r2SCAN gives ordered In0.5Ga0.5BP2 [#38] a lowest optical phonon at the zone centre (negative if imaginary) of 68.28 cm⁻¹.